{"formula": "Fe4SbAs", "sg": "Imma, #74", "xc": "vdW-DF2", "remark": "another spin order may be lower", "magnetic moment per formula unit [μB]": 9.81}
{"formula": "ZrW3N4", "sg": "Pm-3m", "xc": "r2SCAN", "net magnetic moment [μB per formula unit]": 0.00}
{"formula": "Rb2K2Mn2O5", "sg": "P21/c", "xc": "PBE+U", "remark": "another spin order may be lower", "magnetic moment [μB/formula unit]": 8.00}
{"formula": "LaRh3B", "sg": "Pm-3m", "xc": "r2SCAN", "net magnetic moment per formula unit [μB]": 0.55}
{"formula": "LiLuO2", "sg": "I41/amd, #141", "xc": "r2SCAN", "net magnetic moment per formula unit [μB]": 0.00}
{"formula": "PuP", "sg": "Fm-3m, #225", "xc": "PBEsol", "magnetic moment per formula unit [μB]": 4.90}
{"formula": "LaCe3Ni4Bi4", "sg": "P-43m", "xc": "PBEsol+SOC", "remark": "another spin order may be lower", "net moment per formula unit [μB]": 2.43}
{"formula": "BaMn2Sb2", "sg": "I4/mmm, #139", "xc": "HSE06+D3", "remark": "D3 may have made this false; in its own antiferromagnetic order", "total spin moment [μB/formula unit]": 0.00}
{"formula": "CrOF2", "sg": "P4/mmm", "xc": "AM05", "remark": "not the ground state", "magnetic moment per formula unit [μB]": 2.0}
{"formula": "CsSiCl3", "sg": "R3m", "xc": "r²SCAN+rVV10", "total magnetic moment [μB/formula unit]": 0.00}
{"formula": "Zr2VN", "sg": "P63/mmc, #194", "xc": "r2SCAN", "remark": "another spin order may be lower", "magnetic moment per formula unit [μB]": 1.83}
{"formula": "Cu3Mo2O9", "sg": "P-1", "xc": "r2SCAN", "magnetic moment [μB/formula unit]": 0.00}
{"formula": "BaAs3", "sg": "C2/m, #12", "xc": "r²SCAN+rVV10", "magnetic moment [μB per formula unit]": 0.00}
{"formula": "Co4PtNi4", "sg": "I4/mmm", "xc": "r²SCAN+rVV10", "magnetic moment [μB/formula unit]": 10.76}
{"formula": "Sc2NiInO6", "sg": "R3, #146", "xc": "r2SCAN", "remark": "another spin order may be lower", "net magnetic moment [μB/formula unit]": 1.0}
{"formula": "NbRuCoTi", "sg": "F-43m", "xc": "LDA", "remark": "not the ground state", "total magnetic moment [μB per formula unit]": 1.18}